* tetragonal Sr₂CaIrO₆ (space group I4/m): DFT (r2SCAN) gap slope with pressure -11.2 meV/GPa, computed gap slope with log volume 1.39 eV, computed least direct gap slope with log volume 0.43 eV, log moment slope with log volume 0.10, hydrostatic bulk modulus 124 GPa
* BeZnGe2As4 (space group I-42m): DFT (r2SCAN) gap slope with pressure 33.5 meV/GPa, computed gap slope with log volume -2.47 eV, computed least direct gap slope with log volume -3.50 eV, hydrostatic bulk modulus 73.7 GPa